Calculated properties

Task: estimate the MACE-MPA-0 (machine-learned potential) result for AlInSe2 [Pmmm] (3 + 3 superlattice).
Answer: energy of formation -0.5 eV/atom

Task: estimate the r²SCAN result for MnRhRuZn [F4̄3m, #216].
Answer: net moment 0.0 μB/atom

Task: estimate the r2SCAN with HSE06 band edges result for an aluminum dopant on a zinc site in ordered Mg₀.₅Zn₀.₅S [P4̄m2, #115] (at the chemical potential limit most favorable to the defect).
Answer: formation energy with Fermi level in mid gap -0.52 eV

Task: estimate the r2SCAN, against HSE06's band edges result for a tantalum dopant on a molybdenum site in Cu₂MoO₄ [Fddd, #70].
Answer: defect's acceptor level, above the valence-band top 0.14 eV and defect's deepest level, from the nearer band edge 0.14 eV

Q: What does r2SCAN+rVV10 give for C19H14NOPS [P-1]?
A: The mean Bader charge (C) is -0.09 e, the mean Bader charge (H) is 0.07 e, the mean Bader charge (P) is 3.25 e, the mean Bader charge (O) is -1.51 e, the mean Bader charge (N) is -1.26 e and the mean Bader charge (S) is 0.25 e.

Q: What does r²SCAN give for CaMg14Si [Amm2]?
A: The unscreened plasma energy of free electrons is 4.39 eV, the least unscreened plasma energy over polarisations is 4.10 eV, the lowest plasmon is 11.32 eV, the plasmonic quality −ε1/ε2 at 633 nm is 1.9, the sunlight absorbed by an opaque piece is 16 % and the daylight through a 10 nm film is 23 %.

Q: What does r2SCAN + SOC give for FeGa₂Sc [Cmcm, #63]?
A: The spin magnetisation is 0.40 T.

Q: What does r2SCAN with HSE06 band edges give for Mg vacancy in Mg2SeS [P3m1] (site 1a at 0 0 0, in the growth that favours it most)?
A: The formation energy with Fermi level at valence band top (charge +2) is 1.59 eV, the formation energy with Fermi level at valence band top (charge -1) is 3.79 eV and the formation energy with Fermi level at valence band top (charge -2) is 5.93 eV.